1. Ni$_3$Cl$_5$Br (Cm): rev-vdW-DF2 unit cell volume 362.5 Å³, number of atoms in the cell 18